[DFT-PBEsol] orthorhombic SbFeO3 (Pnma, #62) (remark: not the ground state; doubtful): unit cell volume (Z = 4) = 223.4 Å³
[DFT-r2SCAN] orthorhombic Tm2BeB3C2 (Pmc21, #26): unit-cell volume = 170.4 Å³, number of formula units Z = 2, volume per atom = 10.65 Å³
[MACE-MPA-0 (machine-learned potential)] monoclinic LiVSe3 (Cm, #8) (remark: doubtful: it relaxed to a cell whose proportions differ from the given one's by over 8%): volume of the conventional unit cell (Z = 2) = 266.4 Å³
[DFT-r2SCAN] monoclinic Na2SrCdF6 (P21/c, #14): volume of the unit cell (Z = 2) = 301.6 Å³, volume per atom = 15.08 Å³
[rev-vdW-DF2] tetragonal BaSnO2 (P4mm, #99): unit-cell volume = 73.92 Å³, number of atoms in the cell = 4
[DFT-PBEsol] CsKTeSe (P3m1): volume of the conventional unit cell = 166.9 Å³, number of atoms in the cell = 4
[DFT-r2SCAN] cubic MgIrSb (F-43m, #216): unit cell volume (12 atoms) = 240.4 Å³, volume per atom = 20.03 Å³
[OFR2] LaYGeSe (R3m): volume of the conventional unit cell (hexagonal axes) = 319.3 Å³, number of formula units Z = 3
[DFT-PBEsol] rhombohedral In2AlGaO6 (R3, #146): cell volume V (hexagonal axes, 30 atoms) = 319.4 Å³
[DFT-HSE06] rhombohedral In2Ga5As6Sb (R3m, #160): conventional cell volume (hexagonal axes) = 1065 Å³, number of atoms in the cell = 42
[rMS-RPBEl] trigonal CdSnZnSe3 (P3m1, #156): conventional cell volume (Z = 1) = 138.8 Å³
[DFT-PBEsol] rhombohedral Zr3Pd2N2 (R-3m, #166): volume of the conventional unit cell (hexagonal axes) = 302.4 Å³, number of formula units Z = 3